Simulation summary

Task: estimate the GGA-PBEsol result for cesium aluminate (CsAlO<sub>2</sub>) (Fd-3m).
Answer: volume of the unit cell 535.5 Å³ and number of formula units Z 8

Q: What does r2SCAN meta-GGA give for the thorium silicide Th<sub>4</sub>Si<sub>3</sub> (I-43d)?
A: The cell volume (28 atoms) is 736.4 Å³ and the volume per atom is 26.30 Å³.

Task: estimate the r2SCAN+U result for vanadium sesquioxide (V<sub>2</sub>O<sub>3</sub>) (C2/m).
Answer: cell volume V (40 atoms) 476.4 Å³

Task: estimate the r2SCAN+rVV10 result for C1 La32 Te23 (I-4).
Answer: cell volume 3491 Å³ and number of atoms in the cell 112

Task: estimate the r2SCAN meta-GGA result for Fe2Al2Mo2O13 (P312).
Answer: cell volume V (Z = 1) 227.4 Å³ and volume per atom 11.97 Å³

Task: estimate the PET-OMat-S (machine-learned potential) result for intermetallic AgLi (P4/mmm).
Answer: conventional cell volume (2 atoms) 32.20 Å³

Q: What does GGA-PBEsol give for tungsten(III) chloride (WCl<sub>3</sub>) (Pm-3m)?
A: The conventional cell volume is 104.8 Å³ and the number of formula units Z is 1.

Task: estimate the r2SCAN+rVV10 result for the cesium neptunium plutonium selenide Cs<sub>2</sub>NpPu<sub>2</sub>Se<sub>6</sub> (C2/m).
Answer: unit cell volume (22 atoms) 788.5 Å³

Task: estimate the r2SCAN meta-GGA result for the sodium indium chromium sulfide Na<sub>2</sub>InCr<sub>2</sub>S<sub>6</sub> (C2/m).
Answer: unit-cell volume 446.6 Å³ and number of formula units Z 2

Q: What does MACE-MPA-0 (machine-learned potential) give for As2 Mg1 O7 Zn1 (C2)?
A: The unit-cell volume (Z = 4) is 541.5 Å³.

Task: estimate the PET-OMAD-S+D3(BJ) (machine-learned potential) result for MgHgBeS3 (P3m1).
Answer: conventional cell volume 118.9 Å³ and number of atoms in the cell 6

Task: estimate the DFT-LDA result for InGa3AlP4As (Cm).
Answer: unit cell volume 423.5 Å³ and number of formula units Z 2

Task: estimate the GGA-PBE result for intermetallic BaAcIn<sub>6</sub> (Fm-3m).
Answer: volume of the conventional unit cell 985.6 Å³ and number of atoms in the cell 32

Task: estimate the r2SCAN+rVV10 result for intermetallic Nb<sub>2</sub>Ni<sub>3</sub> (C2/m).
Answer: volume of the unit cell (10 atoms) 133.0 Å³

Task: estimate the r2SCAN+rVV10 result for Te (R-3m).
Answer: conventional cell volume (hexagonal axes, 3 atoms) 95.49 Å³ and volume per atom 31.83 Å³

Q: What does vdW-DF2 give for double perovskite cesium sodium scandium chloride?
A: The conventional cell volume (Z = 4) is 1210 Å³.

Q: What does r2SCAN+rVV10 give for Zr3NbSe8 (R-3m)?
A: The volume of the unit cell (hexagonal axes) is 911.5 Å³, the number of atoms in the cell is 36 and the volume per atom is 25.32 Å³.

Q: What does GGA-PBEsol give for Ti<sub>3</sub>C<sub>2</sub>Ge MAX phase?
A: The volume of the unit cell (Z = 2) is 144.0 Å³.

Task: estimate the r2SCAN+U result for the cesium cerium indium chloride CsCeIn<sub>2</sub>Cl<sub>6</sub> (R3).
Answer: unit cell volume (hexagonal axes) 1111 Å³ and number of atoms in the cell 30

Q: What does r2SCAN+rVV10 give for Sr2Pd3Bi5 (Cmc21)?
A: The unit cell volume is 1036 Å³ and the number of atoms in the cell is 40.

Task: estimate the HSE06 hybrid DFT result for Ca2Rh2Mg (Immm).
Answer: unit cell volume (10 atoms) 213.2 Å³

Task: estimate the PET-OMat-S (machine-learned potential) result for CuZn2AlSe4 (I-42m).
Answer: conventional cell volume 366.1 Å³, number of formula units Z 2 and volume per atom 22.88 Å³

Q: What does r2SCAN meta-GGA give for intermetallic CaV<sub>2</sub>Ga<sub>4</sub> (I4/mmm)?
A: The unit cell volume is 227.2 Å³ and the number of formula units Z is 2.

Q: What does PET-MAD-S 1.6+D3(BJ) (machine-learned potential) give for Cd2ZnS2Te (Imm2)?
A: The volume of the unit cell (Z = 2) is 310.2 Å³.

Task: estimate the r2SCAN meta-GGA result for the cesium yttrium scandium telluride CsYSc<sub>2</sub>Te<sub>4</sub> (R-3m).
Answer: volume of the conventional unit cell (hexagonal axes, Z = 3) 768.7 Å³

Q: What does DFT-LDA give for Al1 As4 Sb3 (Pmm2)?
A: The unit cell volume (Z = 1) is 188.7 Å³.

Q: What does r2SCAN, at 300 K with vibrations give for K (Im-3m)?
A: The cell volume V (2 atoms) is 160.8 Å³.

Task: estimate the HSE06 hybrid DFT result for As1 Sc1 Te1 (P4/nmm).
Answer: unit cell volume (Z = 2) 131.8 Å³

Task: estimate the r2SCAN meta-GGA result for KCuTe2 (P21/c).
Answer: cell volume (16 atoms) 530.1 Å³ and volume per atom 33.13 Å³

Task: estimate the LAK result for As2 B1 In3 P2 (Pmm2).
Answer: unit-cell volume (8 atoms) 190.8 Å³ and volume per atom 23.85 Å³

Task: estimate the GGA-PBEsol result for As1 In1 P1 Sb1 (Pmm2).
Answer: volume of the unit cell (Z = 1) 89.38 Å³

Q: What does MACE-MPA-0 (machine-learned potential) give for Hf3SnS8 (P-4m2)?
A: The unit cell volume is 253.9 Å³ and the number of atoms in the cell is 12.